aluminum sulfide (Al2S3) in R-3c, rhombohedral
functional: WC
unit-cell volume (hexagonal axes, Z = 6): 522.1 Å³
volume per atom: 17.40 Å³

Be5NbO6 in C2/m, monoclinic
functional: SevenNet-l3i5 (machine-learned potential)
unit cell volume (24 atoms): 195.1 Å³
volume per atom: 8.129 Å³

hafnium titanate (HfTiO4) in P2/c, monoclinic
functional: DFT (PBEsol)
unit cell volume: 150.7 Å³
number of atoms in the cell: 12

CaSnSe2 in P4/mmm, tetragonal
functional: r2SCAN+rVV10
unit-cell volume (Z = 1): 105.6 Å³
volume per atom: 26.41 Å³

SrEuPt2 in Cmcm, orthorhombic
functional: r2SCAN meta-GGA
unit cell volume (Z = 4): 403.2 Å³
volume per atom: 25.20 Å³

Sn2Ge in P4_32_12, tetragonal
functional: r2SCAN meta-GGA
unit cell volume (Z = 4): 332.9 Å³

CdSe in P63/mmc
functional: r2SCAN meta-GGA
unit-cell volume: 93.13 Å³
number of atoms in the cell: 4
volume per atom: 23.28 Å³

Y2ScAlN4 in Pmmm, orthorhombic
functional: PET-MAD-S 1.6 (machine-learned potential)
volume of the unit cell (8 atoms): 100.5 Å³

Al2BiSbO8 in Cmmm, orthorhombic
functional: r2SCAN+rVV10
unit cell volume (Z = 2): 254.4 Å³
volume per atom: 10.60 Å³

Na4BaAs2 in R-3m, rhombohedral
functional: r2SCAN meta-GGA
unit-cell volume (hexagonal axes, 21 atoms): 566.4 Å³

zinc blende SnGe
functional: DFT-LDA
unit cell volume: 218.0 Å³
number of atoms in the cell: 8

Sn2In2Te5 in Cm, monoclinic
functional: HSE06 hybrid DFT
cell volume V: 603.2 Å³
number of formula units Z: 2

In4Al2B2Sb3As5 in Amm2, orthorhombic
functional: DFT-LDA
cell volume: 766.1 Å³
number of formula units Z: 2
volume per atom: 23.94 Å³

manganese aluminum germanide (MnAlGe) in I4mm, tetragonal
functional: TM
volume of the unit cell (6 atoms): 76.01 Å³

WMo in Cmmm
functional: CHGNet 0.3.0 (machine-learned potential)
unit-cell volume: 64.31 Å³
number of formula units Z: 2
volume per atom: 16.08 Å³

AgIn3As2Te2 in C2, monoclinic
functional: r2SCAN+rVV10
cell volume: 492.5 Å³
number of atoms in the cell: 16

Ti6Al3C2N in P6_322, hexagonal
functional: PET-OMat-S (machine-learned potential)
conventional cell volume: 329.9 Å³
number of atoms in the cell: 24
volume per atom: 13.74 Å³

WFeB in Pnma, orthorhombic
functional: DFT (PBE)
unit-cell volume (Z = 4): 125.5 Å³
volume per atom: 10.46 Å³

ZrSn2Se4 in Pbam, orthorhombic
functional: r2SCAN+rVV10
unit-cell volume: 399.7 Å³
number of formula units Z: 2

HgZnSe2 in P3m1, trigonal
functional: PET-OMat-S (machine-learned potential)
unit cell volume: 433.7 Å³
number of formula units Z: 4
volume per atom: 27.10 Å³

Ca4P2HI in R-3m
functional: MS-B86bl
unit-cell volume (hexagonal axes, Z = 3): 647.5 Å³

Mn2AlGe2 in C2/m, monoclinic
functional: r2SCAN meta-GGA
cell volume V: 161.4 Å³
number of formula units Z: 2

Nb4Pb3Te in P4/nmm, tetragonal
functional: r2SCAN+rVV10
cell volume V (Z = 2): 385.0 Å³
volume per atom: 24.06 Å³

hexagonal InGaO3
functional: HSE06 hybrid DFT
unit-cell volume (10 atoms): 114.8 Å³

GeNb2O7 in Pnma, orthorhombic
functional: r2SCAN+rVV10
unit-cell volume: 488.4 Å³
number of formula units Z: 4

Pb6S5Se in P-3m1, trigonal
functional: DFT (PBEsol)
unit cell volume (Z = 1): 313.6 Å³

LaCaSi4 in I-4m2, tetragonal
functional: DFT-LDA
unit cell volume (12 atoms): 243.5 Å³
volume per atom: 20.30 Å³

Li2TaSbO6 in Pnn2, orthorhombic
functional: r2SCAN meta-GGA
cell volume V (20 atoms): 221.8 Å³

Ca2BiI in R-3m, rhombohedral
functional: r2SCAN meta-GGA
unit cell volume (hexagonal axes): 432.1 Å³
number of formula units Z: 3
volume per atom: 36.01 Å³

SrRh3As2 in C2/m, monoclinic
functional: r2SCAN meta-GGA
unit cell volume (36 atoms): 631.1 Å³

TiVO4 in Pmc2_1, orthorhombic
functional: r2SCAN+U
unit cell volume: 132.6 Å³
number of atoms in the cell: 12

K4AuI2Cl in P2/m
functional: MACE-MPA-0+D3(BJ) (machine-learned potential)
unit cell volume (8 atoms): 303.2 Å³